Computed values

We ran r2SCAN on La2Pt12Ga7 [P-6] and found that its gallium 4s occupation number per atom is 1.2, its occupied Ga 4s band centre relative to E_F is -7.41 eV, its gallium 4p occupation number per atom is 2.2 and its occupied Ga 4p band centre relative to E_F is -4.16 eV. When AgHgVO4 [C2] is calculated with r²SCAN with spin–orbit coupling, the intrinsic carrier density at 900 K is 1.8e+16 cm^-3. When BaMoN3 [C2/m] is calculated with r2SCAN, the magnitude of C_Q(Mo) is 5.75 MHz and the Mo NQR frequency ν_NQR (highest line) is 1.60 MHz. When La5InAl2 [I4/mcm] is calculated with r2SCAN, the total magnetic moment per atom is 0.05 μ_B/atom.